First-principles data

According to r²SCAN, the Bi17IrMg18CaNa17(001) surface (P4mm) has an adsorption energy of whole CH4 in r2SCAN of -0.09 eV.